LiNbO3-type MgTiO3 in R3c, +0.75% uniaxial strain along [1-100]; rigid-ion Morse (force field); energy difference ΔE with respect to the unstrained lattice: 0.482 meV atom⁻¹; tension-positive uniaxial stress: 2.015 GPa
ZnInSnS₄ in Imma; r2SCAN; Zn 3d PDOS at E_F (states/eV/Zn atom): 0.007; In 5s PDOS at E_F (states/eV/In atom): 0.020; In 5p PDOS at E_F (states/eV/In atom): 0.010; Sn 5s PDOS at E_F (states/eV/Sn atom): 0.67; Sn 5p PDOS at E_F (states/eV/Sn atom): 0.018; S 3p PDOS at E_F (states/eV/S atom): 0.27
La₈O₈Te₃Se in P4/mmm, at 300 K; r2SCAN; median phonon group velocity (heat-carrying modes, κ_max direction): 1.7 km/s; median lifetime of phonons carrying heat along the best-conducting direction: 6.7 ps
Nb₄GaC₂S in P6̄m2; r2SCAN; shear modulus of elasticity: 110 GPa; E-modulus: 277 GPa; Poisson ratio (ν): 0.26; mass density: 7.31 g/cm3; bulk modulus B: 191 GPa; universal anisotropy index A^U: 0.43
distorted antiperovskite Ca₃AsN; HSE06 with spin–orbit coupling; σ/τ (undoped, 900 K): 0.00017 ×10¹⁸ per Ω m s
ErVO₄ in I4₁/amd; r2SCAN (remark: 4f levels left out); calculated E_gap: 3.33 eV
La₃MgPt₂AuIn₂ in Amm2; r2SCAN; V_zz(Mg): 0.67 ×10²¹ V/m²; magnesium electric field gradient (EFG) asymmetry parameter: 0.46; Mg quadrupolar coupling magnitude: 3.20 MHz; position of the highest-frequency peak in the magnesium NQR spectrum: 0.925 MHz; V_zz(In): -4.18 ×10²¹ V/m²; indium electric field gradient (EFG) asymmetry parameter: 0.13
TbNiGe3 in Cmmm, (131) surface, ending in NiGe3 over 2 Tb; r2SCAN; E_surf: 1.10 J m⁻²